Simulation summary

- BaTe<sub>2</sub> (I4/mmm): PBEsol volume of the conventional unit cell 229.0 Å³, number of formula units Z 2
- Ni<sub>2</sub>La<sub>3</sub>O<sub>6</sub> (I4/mmm): vdW-DF3-opt2 unit-cell volume 300.8 Å³, number of formula units Z 2
- Al<sub>2</sub>Au<sub>2</sub>Th (P4/nmm): PBEsol unit cell volume (Z = 2) 197.5 Å³
- Ga<sub>2</sub>NAs (P3m1): SOGGA11 cell volume 133.2 Å³, number of atoms in the cell 8
- Pt<sub>3</sub>TiZrY<sub>3</sub> (P-31m): r²SCAN cell volume (16 atoms) 343.0 Å³
- D0a Ni<sub>3</sub>Nb: r2SCAN-L unit cell volume 98.00 Å³, number of atoms in the cell 8
- AuSn2Bi (R-3m): r²SCAN conventional cell volume (hexagonal axes, 12 atoms) 341.8 Å³
- AlNi<sub>2</sub>Mo (P6<sub>3</sub>/mmc): r²SCAN unit cell volume (Z = 2) 102.6 Å³
- In<sub>3</sub>Pd<sub>12</sub>Mg (P4/mmm): r²SCAN unit-cell volume (16 atoms) 252.6 Å³
- Al<sub>5</sub>NPAs<sub>3</sub> (Cm): r2SCAN+D3(BJ)-ATM unit cell volume (Z = 2) 381.1 Å³, volume per atom 19.06 Å³
- Mo4CoRh (F-43m): SevenNet-l3i5 (machine-learned potential) volume of the conventional unit cell 382.5 Å³, number of formula units Z 4
- Al<sub>2</sub>Rh (Fd-3m): r²SCAN unit cell volume (Z = 32) 1428 Å³